* strontium vanadium manganese phosphide (SrVMnP₂) in I4̄m2: r²SCAN heat of formation -1.00 eV/atom
* La₃CuNi intermetallic in Cmcm: HSE06 heat of formation -0.13 eV/atom
* TlCdSF in R-3m: r2SCAN+rVV10 heat of formation -1.24 eV/atom
* calcium cadmium aluminum selenide (CaCd₂Al₂Se₆) in P1: WC heat of formation -0.86 eV/atom